Calculated properties

GGA-PBEsol run on Cr₃Sr₂As₂O₂ (I4̄m2), at p = 8 GPa finished: lowest zone-center optical phonon frequency (negative if imaginary) = 59.34 cm^-1
PET-OMAD-S (machine-learned potential) run on BaSrAgBi (F-43m) finished: lowest zone-center optical phonon frequency (negative if imaginary) = 50.35 cm^-1
GGA-PBEsol run on CsRbHOI (Cm) finished: lowest zone-center optical phonon frequency (negative if imaginary) = 25.25 cm^-1, ⟨ε∞⟩ = 2.827, long-wavelength index of refraction (isotropic average) = 1.681
SevenNet-l3i5 (machine-learned potential) run on Pd₃Rb₂Se₄ (Fmmm) finished: lowest zone-center optical phonon frequency (negative if imaginary) = 36.99 cm^-1
GGA-PBEsol run on Al₃AuY₃Si₂ (P6̄2m) finished: lowest zone-center optical phonon frequency (negative if imaginary) = 81.86 cm^-1, phonon-limited basal-plane resistivity at 300 K = 62.51 micro-ohm cm, ρc (phonon-limited, 300 K) = 145.9 micro-ohm cm, electron-phonon coupling strength λ = 1.238, electronic MFP λe (T = 300 K) = 3.193 nm
SevenNet-0 (machine-learned potential) run on GaNi₂Fe₂ (R3̄m), lattice parameters set to Fe₂Ni₂Al values finished: lowest zone-center optical phonon frequency (negative if imaginary) = 134.6 cm^-1
SevenNet-l3i5 (machine-learned potential) run on Al₃PSb₂ (P3m1) finished: lowest zone-center optical phonon frequency (negative if imaginary) = 32.03 cm^-1
r²SCAN run on CuNb₂CS₂ (P3m1), (112̄0) plane strained biaxially by -0.5% finished: lowest zone-center optical phonon frequency (negative if imaginary) = 95.38 cm^-1